Calculated properties

DFT (r2SCAN) run on magnesium zinc iridium oxide (Mg2ZnIrO6) (No. 146) finished: elastic constant (C11) = 259 GPa, elastic constant (C12) = 116 GPa, elastic constant (C13) = 89.4 GPa, elastic constant (C33) = 226 GPa, elastic constant (C44) = 45.8 GPa, elastic constant (C14) = 23.6 GPa
DFT (r2SCAN) run on Sr2GaAl (P21/m) finished: elastic constant (C11) = 45.0 GPa, elastic constant (C12) = 17.3 GPa, elastic constant (C13) = 20.2 GPa, elastic constant (C22) = 83.1 GPa, elastic constant (C23) = 13.6 GPa, elastic constant (C33) = 53.4 GPa
DFT (r2SCAN) run on Y6Ge3S14 (No. 143) finished: elastic constant (C15) = -0.1 GPa
DFT (r2SCAN) run on W-Ir-Zn compound W2Ir3Zn (No. 123) finished: elastic constant (C11) = 599 GPa, elastic constant (C12) = 123 GPa, elastic constant (C13) = 207 GPa, elastic constant (C33) = 414 GPa, elastic constant (C44) = 186 GPa, elastic constant (C66) = 114 GPa
DFT (r2SCAN) run on ScCuSeS (No. 12) finished: elastic constant (C11) = 130 GPa, elastic constant (C12) = 49.7 GPa, elastic constant (C13) = 47.2 GPa, elastic constant (C22) = 149 GPa, elastic constant (C23) = 30.3 GPa, elastic constant (C33) = 96.3 GPa
DFT (r2SCAN) run on Th-Ir-Ga compound ThIrGa (No. 189) finished: elastic constant (C11) = 187 GPa, elastic constant (C12) = 94.4 GPa, elastic constant (C13) = 122 GPa, elastic constant (C33) = 236 GPa, elastic constant (C44) = 53.8 GPa
r²SCAN+rVV10 run on titanium niobium selenide (TiNbSe4) (No. 12) finished: elastic constant (C11) = 46.0 GPa, elastic constant (C12) = 20.0 GPa, elastic constant (C13) = 24.9 GPa, elastic constant (C22) = 137 GPa, elastic constant (C23) = 21.3 GPa, elastic constant (C33) = 109 GPa
DFT (r2SCAN) run on Y-Fe-Sn compound Y2FeSn2 (No. 12) finished: elastic constant (C11) = 126 GPa, elastic constant (C12) = 50.6 GPa, elastic constant (C13) = 33.5 GPa, elastic constant (C22) = 132 GPa, elastic constant (C23) = 56.8 GPa, elastic constant (C33) = 138 GPa